Computed values

With PET-OMAD-S (machine-learned potential), we obtain for BaAlSiH [P3m1, #156] a conventional cell volume of 81.42 Å³ and a number of formula units Z of 1.
Calculations on TaV₂C₂ [R3̄m, #166] with DFT (PBEsol) yield a conventional cell volume (hexagonal axes) of 164.1 Å³, a number of formula units Z of 3 and a volume per atom of 10.94 Å³.
Calculations on Zr₂Zn₂Sn [I4₁/amd, #141] with DFT (r2SCAN) yield a conventional cell volume of 386.6 Å³ and a number of atoms in the cell of 20.
With hybrid DFT (HSE06), we obtain for Mn2SbVO6 [P21/c] (remark: not the ground state) a conventional cell volume (20 atoms) of 215.2 Å³ and a volume per atom of 10.76 Å³.
With DFT (LDA), we obtain for InAlNSb [R3m, #160] a conventional cell volume (hexagonal axes, 12 atoms) of 247.4 Å³ and a volume per atom of 20.62 Å³.
Calculations on Pb₆Te₃Se₂S [Pmm2, #25] with DFT (PBEsol) yield a conventional cell volume (Z = 1) of 365.9 Å³.
Calculations on La₂SbS₅ [Pbam, #55] with hybrid DFT (HSE06) yield a conventional cell volume (Z = 2) of 363.2 Å³.
With r2SCAN+rVV10, we obtain for Ba₃Bi₄I₂ [I4/mmm, #139] a conventional cell volume (18 atoms) of 707.0 Å³.
With r2SCAN+rVV10, we obtain for Ba₂PdCuSb₂ [P6̄m2, #187] a conventional cell volume (Z = 1) of 175.6 Å³ and a volume per atom of 29.27 Å³.
Calculations on Ti₂CoCu [P2₁/m, #11] with DFT (LDA) yield a conventional cell volume of 103.9 Å³, a number of formula units Z of 2 and a volume per atom of 12.99 Å³.
With DFT (r2SCAN), we obtain for YInS3 [R3c] a conventional cell volume (hexagonal axes, 30 atoms) of 718.2 Å³ and a volume per atom of 23.94 Å³.
With MACE-MPA-0 (machine-learned potential), we obtain for Ba₂BiSbO₆ [P4/mmm, #123] a conventional cell volume of 165.8 Å³, a number of formula units Z of 1 and a volume per atom of 16.58 Å³.
With PET-OMat-S+D3(BJ) (machine-learned potential), we obtain for Tl₂TeS₄ [C2/m, #12] a conventional cell volume of 363.6 Å³ and a number of atoms in the cell of 14.
With PET-OMat-S (machine-learned potential), we obtain for MnNiTi2O6 [R3] a conventional cell volume (hexagonal axes) of 323.4 Å³ and a number of atoms in the cell of 30.
Calculations on rhombohedral As₂Te₃ with rev-vdW-DF2 yield a conventional cell volume (hexagonal axes, Z = 3) of 423.6 Å³ and a volume per atom of 28.24 Å³.
Calculations on PbCuO₂ [Imma, #74] with DFT (r2SCAN) yield a conventional cell volume (Z = 4) of 226.9 Å³ and a volume per atom of 14.18 Å³.